Crystal	Symmetry	Theory	Conventional cell volume (22 atoms) [Å³]	Volume per atom [Å³]
Fe₂P₂O₇	C2/m, monoclinic	LDA	230.3	10.47